crystal, symmetry, system, method, remark, result
monoclinic Sn5KBr11, C2/m, -, r2SCAN+rVV10, -, principal component of the electric field gradient at the potassium site 1.48 ×10²¹ V/m²; K quadrupolar asymmetry parameter ηQ 0.70; unsigned quadrupole coupling constant (QCC) of K 2.16 MHz; highest zero-field quadrupole resonance frequency of the K nuclei 1.16 MHz
tetragonal Fe2MnCr, P4mm, -, r2SCAN, -, reflectance at 450 nm 52 %; reflectance at 550 nm 56 %; reflectance at 633 nm 56 %; reflectance at 650 nm 57 %
wurtzite AlN, P63mc, Ge on Al's site next to Zr on Al's site, HSE06, the host may rearrange around Ge_Al–Zr_Al(-2), binding energy Eb (positive if bound) for EF at the CBM 1.28 eV
Na2Li2TiS4, I-42m, -, r2SCAN, -, minimum titanium–sulfur bond distance d_min 2.25 Å; minimum lithium–sulfur bond distance d_min 2.49 Å; minimum sodium–sulfur bond distance d_min 2.75 Å
Mg3ZnS4, P-43m, -, HSE06, -, high-frequency dielectric constant ε∞ 4.06; real part of the refractive index 2.02; optical anisotropy Δn 0.000; reflectance in the transparent region below the gap 0.113; electronic polarisability 21.1 Å³ per formula unit
orthorhombic Pd2As, Amm2, -, r2SCAN, -, color coordinate L* 77; CIELAB a* 4; colour coordinate b* 6; CIELAB chroma 7
tetragonal CrV3C4, P4/mmm, -, PBEsol, -, electronic density of states near the Fermi level (within about 0.2 eV) 0.617 states/eV per atom; arithmetic mean of the Voigt and Reuss shear moduli 214.5 GPa; VRH-averaged elastic modulus E 530.1 GPa; elastic constant C11 611.1 GPa; elastic constant C12 236.7 GPa; elastic constant C13 154.3 GPa
monoclinic GaPdMg2, P21/m, -, r2SCAN, -, average Bader charge of Mg 1.53 e; average Bader charge of Pd -2.10 e; average Bader charge of Ga -0.96 e